DFT results

MgSb2Se4 (space group C2/m), electrons
functional: r²SCAN+SOC
remark: The undoped crystal's own electrons and holes change the coefficient by 10 μV/K or more up to 10¹⁸ per cm³ at 900 K, and the second set's often at heavier doping and lower temperature too. Those values hang on the gap, and on giving electrons and holes the same relaxation time. r2SCAN usually makes a gap too narrow. HSE06 gives these bands a gap of 1.21 eV
highest power factor over relaxation time (with a coefficient of at least 100 microvolt per K, 300 K): 2.9 ×10¹⁰ W/(m K² s)
highest power factor over relaxation time (with a coefficient of at least 100 microvolt per K, 600 K): 12 ×10¹⁰ W/(m K² s)